Calculated properties

Within r²SCAN, Sr$_2$NiCuSn$_4$ (Amm2) is found to have a volume-normalised absorption cross-section of a small spherical particle in water over 400–700 nm of 17 μm²/μm³ and a volume-normalised absorption cross-section of a small spherical particle in water over 700–1350 nm of 8.8 μm²/μm³.